Computed values

Compound & Symmetry & System & Method & Remark & Result \\
\hline
Ag2SiTe3 & Imm2 & - & r²SCAN & - & mean atomic volume 31 Å³ per atom \\
Sr5Ti5O13 & P-1 & - & r2SCAN+DMFT at 600 K, paramagnetic & - & instantaneous local moment from dynamical mean-field theory 1.375 Bohr magnetons; DMFT local moment m_loc on long timescales 0.67 Bohr magnetons; band gap of the paramagnetic state from DMFT 0.0 eV \\
NaAgReCl6 & P-31c & - & HSE06 & - & computed minimum direct band gap 2.79 eV \\
cubic Tb2O3 & - & temperature: 600 K & r²SCAN & - & lattice component of thermal conductivity (κ_l) 6.1 W/(m·K); lattice thermal conductivity κ_l in the absence of isotopic disorder 6.1 W/(m·K); phonon thermal conductivity κ_ph in grains of size 100 nm 3.8 W/(m·K); lattice thermal diffusivity 2.3 mm²/s; volumetric specific heat at constant volume 2.58 MJ/(m³ K); heat-capacity-weighted anharmonic phonon linewidth as a percentage of frequency 3.1 \\
Cs4CeO4 & C2/m & - & r2SCAN+rVV10 & - & energy above the ground-state hull 0.0 meV atom⁻¹; energy of cohesion 4.23 eV per atom; density ρ 5.62 g/cm3 \\
RuAgZn2 & P4/mmm & using the RuCuZn2 cell parameters & LDA & - & lowest optical phonon frequency at Γ (imaginary shown as negative) 147.5 cm-1 \\
Fe4S3 & P4/nmm & - & r2SCAN+rVV10 & - & E_form -0.4 eV per atom \\
Cs2MnBr4 & I4/mmm & - & HISS & not the ground state & Debye temperature from elastic wave velocities 133.9 K \\
ordered In0.75Al1.25O3 & Ia-3d & - & r²SCAN & - & ratio of bulk to shear moduli (K/G) 1.94; longitudinal sound velocity v_L 7.60 km s⁻¹; transverse speed of sound 4.20 km s⁻¹; average elastic wave velocity v_m 4.68 km s⁻¹; θ_Debye 639 K; minimum lattice contribution to the thermal conductivity 1.9 W/(m·K) \\
Cu2InAlTe4 & I-42m & - & HSE06+SOC & - & thermopower of the undoped material at 600 K assuming DOS-proportional scattering -609 μV K⁻¹; thermopower of the undoped material at 900 K assuming DOS-proportional scattering -416 μV K⁻¹ \\
La2Zr2O7 & Fd-3m & - & PBEsol & - & elastic stiffness c33 279 GPa; elastic stiffness c44 91.6 GPa; elastic stiffness c66 91.6 GPa \\
SiMgOxNy glass (Si:Mg = 70:30, O:N = 69:31) & - & - & r2SCAN+rVV10 & a learned potential made the glass & Born effective charge averaged over Mg atoms 2.07 e; Born effective charge averaged over N atoms -2.13 e; Born effective charge averaged over O atoms -1.82 e; Born effective charge averaged over Si atoms 3.14 e \\
In2Sn2Te5 & C2/m & - & r2SCAN+rVV10 shifted to the HSE06 gap & - & computed energy difference ΔE (absorption onset minus band gap) 0.11 eV; lowest photon energy with direct absorption coefficient α_dir ≥ 10 μm⁻¹ 0.84 eV; linear absorption coefficient (direct transitions, 589 nm) 40 per μm; maximum theoretical PV efficiency for a 0.5-micrometer-thick absorber (direct absorption only) 6.1 % \\
Mg2CdSeS2 & Cmc21 & - & r2SCAN and r2SCAN+rVV10 & - & largest component of the Pockels tensor 0.66 pm/V; largest product of the cubed refractive index and the Pockels coefficient 6.21 pm/V; maximum n³r/ε with ε along the applied field 0.88 pm/V \\
Ca2Ir3AuGe4 & P-4m2 & - & r²SCAN & - & computed E_g^SOC 0.00 eV \\
Ce4Te3S4 & C2/m & - & HSE06 & - & computed electronic band gap 2.4 eV \\
Rb2AgNbS4 & Fddd & H_i center & r2SCAN+rVV10 with HSE06 band edges & - & unpaired-spin count for q = +1 0.00; unpaired-spin count for q = 0 1; unpaired-spin count for q = -1 0.00 \\
orthorhombic ZnGeN2 & Pna21 & (100) facet, outermost layer ZnGeN2, subsurface ZnGeN2, from the bulk band edges & r²SCAN & - & surface electron affinity (EA) 3.8 eV \\
Sc2MnPt3Si4 & P-4m2 & - & r2SCAN+SOC & - & orbital moment μ_L of Sc for spins parallel to the a axis 0.001 Bohr magnetons \\
Ba3Ge5 & Cmcm & - & r²SCAN & metallic, and in good metals electrons carry most of the heat & Wiedemann–Franz estimate of κ_e at room temperature 6.1 W/(m·K); ratio of bulk to shear moduli (K/G) 1.55; longitudinal sound velocity v_L 3.63 km s⁻¹; transverse speed of sound 2.14 km s⁻¹; average elastic wave velocity v_m 2.37 km s⁻¹; θ_Debye 229 K; minimum lattice contribution to the thermal conductivity 0.46 W/(m·K) \\
Sc3GeS2 & Immm & - & r²SCAN & - & C44 52.4 GPa; C55 89.0 GPa; C66 54.2 GPa \\
InGaSSe2 & Cc & (010) biaxial strain, ε = -1% & PBEsol & - & lowest optical phonon frequency at Γ (imaginary shown as negative) 46.20 cm-1 \\
La2Pd2O5(110) with a LaGaO3(110) overlayer & - & - & r2SCAN+rVV10 & - & work of separation 1.70 J m-2; shortest interatomic distance across the interface 2.37 angstrom; interface dipole potential step ΔV 0.399 eV \\
Tl3YSb2Te6 & C2/m & - & r2SCAN+rVV10 & - & computed minimum direct band gap 1.11 eV; computed E_g^SOC 0.48 eV \\